When Au2SbI (#12) is calculated with r2SCAN+rVV10, the cell volume V (Z = 4) is 473.9 Å³.